* V3SrO7 (Pmmn), neutral strontium vacancy, Sr-rich limit: r2SCAN+U formation energy E_f 7.14 eV
* ordered MoSe1.5Te0.5 (R3m), neutral tellurium vacancy, 24-atom supercell, elemental reference states: r2SCAN+rVV10 formation energy E_f 2.25 eV
* AgSr2P (R-3m), neutral silver vacancy, Ag-rich limit: DFT-r2SCAN formation energy E_f -0.22 eV
* IrTa (Pmma), neutral iridium vacancy, 2f position, fractional coordinates 0.25, 0.5, 0.54, Ir-rich chemical potential: DFT-r2SCAN formation energy E_f 3.20 eV
* Cd3Zn3TeS3Se2 (Cm), neutral Se interstitial, 36-atom cell, from the pure elements: DFT-r2SCAN formation energy E_f 1.70 eV
* Co7Ge (Pmm2), neutral Co-on-Ge antisite, 32-atom cell, Ge-rich: PET-OMat-S (machine-learned potential) formation energy E_f 0.29 eV
* ScY4S5 (I4/mmm), neutral sulfur vacancy (next to 6 Y), 50-atom supercell, elemental reference states: DFT-r2SCAN formation energy E_f 4.45 eV
* GaCrCo2 Heusler alloy, neutral chromium vacancy, Cr-rich limit: DFT-r2SCAN (remark: ends as Co on Cr's site beside a vacancy of Co) formation energy E_f 1.10 eV
* Al3Co3WTi (P-4m2), neutral tungsten on the cobalt site (next to 4 Al, 4 Co and 4 W), 32-atom supercell, elemental reference states: DFT-r2SCAN formation energy E_f 0.35 eV
* ordered Ge0.0625Si0.9375 (R3), neutral silicon vacancy (site 1 of 7), 32-atom supercell, Si-rich conditions: DFT-HSE06 (remark: doubtful: it includes the strain energy of another functional's geometry) formation energy E_f 2.56 eV
* scandium(III) selenide (Sc2Se3) (P-31c), neutral oxygen interstitial, 40-atom supercell, Se-rich conditions: DFT-r2SCAN formation energy E_f -1.41 eV
* Ti3Sr2BaO9 (P-3m1), neutral oxygen vacancy (site 2 of 2), 30-atom supercell, elemental reference states: MACE-MPA-0+D3(BJ) (machine-learned potential) formation energy E_f 5.26 eV